First-principles data

crystal & space group & case & theory & remark & formation energy with Fermi level in mid gap [eV] \\
\hline
Ca₆HfO₈ & Fm-3m & vacant calcium site, defect formation energy minimized over growth conditions & r2SCAN with HSE06 band edges & - & 0.54 \\
Ag₃AsS₄ & Pmn2₁ & interstitial silver, defect formation energy minimized over growth conditions & r2SCAN with HSE06 band edges & further charges may be stable & 0.60 \\
3C-SiC & - & germanium on the carbon site, defect formation energy minimized over growth conditions & r2SCAN with HSE06 band edges & further charges may be stable & 4.19 \\
CaBi₂O₄ & C2/m & fluorine on the oxygen site, 4i site at (0.37, 0, 0.04), under the growth conditions most favorable for the defect & r2SCAN with HSE06 band edges & further charges may be stable & -0.17 \\
ZnSO₄ & Pnma & copper at an interstitial site, defect formation energy minimized over growth conditions & r2SCAN with HSE06 band edges & further charges may be stable; By its imaginary polar vibration the perfect crystal would distort at 0 K, and these numbers are for the undistorted form & 1.43 \\
AgCu2TaSe4 & P-42m & Ag on Cu's site, in the growth that favours it most & r2SCAN+rVV10 with HSE06 band edges & - & 0.19 \\
NbRuSb half-Heusler & - & germanium on the antimony site, defect formation energy minimized over growth conditions & r2SCAN with HSE06 band edges & - & 0.46 \\
cinnabar-type HgSe & P3221 & O on Se's site, in the growth that favours it most & r2SCAN+rVV10 with HSE06 band edges & further charges may be stable & 0.78 \\
AgCuZnSnSe₄ & I-4 & vacant zinc site, defect formation energy minimized over growth conditions & r2SCAN+rVV10 with HSE06 band edges & further charges may be stable & 1.06 \\
HgBeS₂ & I-42d & nickel on the mercury site, defect formation energy minimized over growth conditions & r2SCAN with HSE06 band edges & further charges may be stable & 0.44 \\
ordered MgSe₀.₈S₀.₂ & Immm & terbium on the magnesium site, 4i site at (0, 0, 0.41), under the growth conditions most favorable for the defect & r2SCAN with HSE06 band edges & - & -0.58 \\
Al₄SiO₈ & C2/m & vacant aluminum site, 4i site at (0.46, 0, 0.28), under the growth conditions most favorable for the defect & r2SCAN with HSE06 band edges & - & 1.04 \\